Computed values

| crystal | space group | system | method | remark | result |
|---|---|---|---|---|---|
| Ag<sub>2</sub>BiF<sub>6</sub> | Pmn2<sub>1</sub> | - | r2SCAN | - | Ag magnetic moment 0.32 μ_B |
| Co<sub>4</sub>Pt<sub>5</sub>In | P4/mmm | - | PBEsol | - | net magnetic moment μ 0.91 μ_B/atom |
| LiH(100)/cubic PbTiO<sub>3</sub>(100) junction | - | - | r2SCAN+rVV10 | - | work of separation per unit area 1.46 J m-2; minimum atom–atom distance between film and substrate 1.97 Å; interfacial dipole shift -0.214 eV |
| CoCl<sub>3</sub>F<sub>4</sub> | P-1 | - | r2SCAN+U+rVV10 | - | heat of formation -1.12 eV/atom |
| Hf<sub>3</sub>Fe<sub>4</sub>Al | R-3m | - | r2SCAN | - | ρ 11.45 g cm⁻³; ⟨d<sub>NN</sub>⟩ 2.592 Å; lattice constant a 4.314 Å; lattice constant c 21.21 Å; mean radius of the first coordination shell around the iron site 2.758 Å |
| ordered In<sub>1.5</sub>Ga<sub>0.5</sub>O<sub>3</sub> | Ia-3 | O vacancy defect | DD-RSH-CAM | further charges may be stable | trap level E<sub>t</sub> − E<sub>v</sub> (2+/+) 3.33 eV; trap depth E<sub>c</sub> − E<sub>t</sub> (2+/+) 0.48 eV; trap level E<sub>t</sub> − E<sub>v</sub> (+/0) 3.46 eV; trap depth E<sub>c</sub> − E<sub>t</sub> (+/0) 0.36 eV |
| C<sub>6</sub>H<sub>12</sub>Cl<sub>2</sub>GeSe<sub>2</sub> | Cmc2<sub>1</sub> | - | r2SCAN+rVV10 | - | electric field gradient V<sub>zz</sub> at Ge -6.77 ×10²¹ V/m²; asymmetry parameter η of the Ge EFG tensor 0.69; size of the Ge NMR quadrupolar coupling C<sub>Q</sub> 32.1 MHz; highest-frequency Ge NQR line 5.13 MHz; electric field gradient V<sub>zz</sub> at Se -44.4 ×10²¹ V/m²; asymmetry parameter η of the Se EFG tensor 0.63 |
| TiSn<sub>3</sub>TeS<sub>7</sub> | Pm | - | rev-vdW-DF2 | - | calculated bandgap 0.00 eV |